compound; symmetry; functional; result
Y₂TiAlO₆; Fm3̄m; DFT (PBEsol); "unit cell volume (40 atoms) 425.7 Å³; volume per atom 10.64 Å³"
MgZn₂O₃; Cm; MACE-MPA-0 (machine-learned potential); "unit cell volume 295.9 Å³; number of atoms in the cell 24; volume per atom 12.33 Å³"